DFT results

Within r²SCAN50, LiAlSe2 (space group P-4m2) is found to have a cell volume V of 88.93 Å³, a number of formula units Z of 1 and a volume per atom of 22.23 Å³. PbPd3Se4 (space group No. 47) was studied in MACE-MPA-0 (machine-learned potential), where its cell volume V equals 204.9 Å³ and its number of formula units Z equals 1. Within r²SCAN, CrV2CN2 (space group No. 139) (remark: not the ground state; doubtful) is found to have a cell volume V of 107.1 Å³ and a number of atoms in the cell of 12. Within r²SCAN+D3(BJ), SnSSe (space group No. 26) is found to have a cell volume V of 296.2 Å³ and a number of atoms in the cell of 12. Within GFN1-xTB (tight binding), In4NPAs2 (space group No. 160) is found to have a cell volume V (hexagonal axes, Z = 3) of 587.2 Å³. Within HSE, CrMoNi8 (space group P4/m) is found to have a cell volume V of 108.5 Å³ and a number of atoms in the cell of 10. Within EAM (force field), Ta4Pd (space group No. 2) is found to have a cell volume V of 89.43 Å³, a number of atoms in the cell of 5 and a volume per atom of 17.89 Å³. Sr5Bi3 (space group No. 193) was studied in GGA-PBEsol, where its cell volume V equals 596.3 Å³, its number of atoms in the cell equals 16 and its volume per atom equals 37.27 Å³. Within HSEsol, RbBiHf2O6 (space group No. 146) is found to have a cell volume V (hexagonal axes, Z = 3) of 423.9 Å³ and a volume per atom of 14.13 Å³. Within GGA-PBEsol, RbBe2F5 (space group No. 5) is found to have a cell volume V of 231.0 Å³ and a number of atoms in the cell of 16. Within rVV10, rock-salt ThN (space group No. 225) is found to have a cell volume V (Z = 4) of 142.6 Å³ and a volume per atom of 17.83 Å³. Within r²SCAN, Na2Cu4S3 (space group C2/m) is found to have a cell volume V (Z = 4) of 588.2 Å³ and a volume per atom of 16.34 Å³. VTaC2 (space group No. 12) was studied in r²SCAN, where its cell volume V equals 242.6 Å³ and its number of formula units Z equals 6. LiAuF6 (space group R-3) was studied in r²SCAN, where its cell volume V (hexagonal axes) equals 291.4 Å³ and its number of atoms in the cell equals 24. WB2P4 (space group No. 194) was studied in HSE, where its cell volume V equals 189.3 Å³, its number of formula units Z equals 2 and its volume per atom equals 13.52 Å³. Within GGA-PBEsol, In3GaAl2P6 (space group C222) is found to have a cell volume V (Z = 2) of 545.1 Å³. Within GGA-PBE, Co2Ag2AlP (space group No. 156) is found to have a cell volume V of 87.93 Å³ and a number of formula units Z of 1. MgZn3S2Se2 (space group No. 156) was studied in GGA-PBEsol, where its cell volume V equals 172.9 Å³ and its number of formula units Z equals 1. Within r²SCAN, ZnInAlS3 (space group No. 160) is found to have a cell volume V (hexagonal axes) of 365.6 Å³, a number of formula units Z of 3 and a volume per atom of 20.31 Å³. Within GGA-PBE, ZrGeSi (space group Fdd2) is found to have a cell volume V of 418.6 Å³, a number of formula units Z of 8 and a volume per atom of 17.44 Å³. Within MACE-MPA-0 (machine-learned potential), Ga3Al2N2As3 (space group No. 160) is found to have a cell volume V (hexagonal axes, 30 atoms) of 545.6 Å³. Al3In3P2As3Sb (space group Pmm2) was studied in r²SCAN, where its cell volume V equals 306.9 Å³ and its number of atoms in the cell equals 12. Within GGA-PBE, B2 WMo (space group Pm-3m) is found to have a cell volume V of 31.83 Å³ and a number of formula units Z of 1. AlN (space group No. 225) was studied in GGA-PBEsol, where its cell volume V (8 atoms) equals 66.18 Å³.